Computed values

MACE-MPA-0 (machine-learned potential) predicts that L10 VRh has a cell volume (2 atoms) of 27.38 Å³.
LDA gives In3AlSb4 in R3m, No. 160 a cell volume (hexagonal axes) of 776.2 Å³, a number of formula units Z of 3 and a volume per atom of 32.34 Å³.
r²SCAN gives HgCd5O6 in C2/m, No. 12 a cell volume of 318.0 Å³, a number of atoms in the cell of 24 and a volume per atom of 13.25 Å³.
r²SCAN predicts that CaRh in Pm-3m has a cell volume (2 atoms) of 39.00 Å³.
GFN1-xTB (tight binding) gives zinc-blende GaP in F-43m a cell volume of 180.5 Å³ and a number of formula units Z of 4.
PBEsol predicts that CrFeNi4S8 in F-43m has a cell volume (Z = 4) of 806.8 Å³.
PBE predicts that CaFe6Ni3As5 in P6_3/mmc, No. 194 has a cell volume of 446.1 Å³ and a number of atoms in the cell of 30.
PBEsol gives cubic ZrPt3 a cell volume (Z = 1) of 63.84 Å³.